First-principles data

Task: estimate the PET-MAD-S 1.6 (machine-learned potential) result for FeSi-type ruthenium monosilicide (biaxially strained by -2% in the (111) plane).
Answer: lowest optical phonon at the zone centre (negative if imaginary) 131.3 cm⁻¹